Simulation summary

formula & symmetry & method & result \\
\hline
GaTlSSe & R3m & rVV10 & volume of the conventional unit cell (hexagonal axes) 643.8 Å³; number of atoms in the cell 24 \\
Al$_{3}$Cu$_{2}$Pt$_{3}$Ir & Pmm2 & PBEsol & volume of the conventional unit cell 144.6 Å³; number of formula units Z 1 \\
Sn2Zn2SeTe3 & R-3m & PET-OMAD-S (machine-learned potential) & volume of the conventional unit cell (hexagonal axes, 24 atoms) 604.7 Å³ \\
SnKCl$_{3}$ & R$\bar{3}$ & r²SCAN+rVV10 & volume of the conventional unit cell (hexagonal axes, 30 atoms) 967.5 Å³ \\
CuPt & P4/mmm & SevenNet-l3i5 (machine-learned potential) & volume of the conventional unit cell (6 atoms) 82.63 Å³ \\
BiNa$_{2}$SbO$_{6}$ & R3 & r2SCAN & volume of the conventional unit cell (hexagonal axes) 408.9 Å³; number of atoms in the cell 30; volume per atom 13.63 Å³ \\
CrTaC & P3m1 & PBEsol & volume of the conventional unit cell 34.83 Å³; number of formula units Z 1 \\
Ti$_{4}$N$_{4}$Cl$_{3}$Br & Fmm2 & PBE+D3(BJ) & volume of the conventional unit cell 815.7 Å³; number of formula units Z 4 \\
Zr$_{2}$MgN$_{3}$ & P$\bar{3}$m1 & r2SCAN & volume of the conventional unit cell (6 atoms) 69.90 Å³; volume per atom 11.65 Å³ \\
Cs3K2AuSb2 & R-3m & PBEsol & volume of the conventional unit cell (hexagonal axes, Z = 3) 951.4 Å³ \\
In$_{2}$BP$_{3}$ & P3m1 & SCAN & volume of the conventional unit cell 124.9 Å³; number of atoms in the cell 6 \\
TiSeCl & P21/m & r²SCAN+rVV10 & volume of the conventional unit cell 131.3 Å³; number of formula units Z 2 \\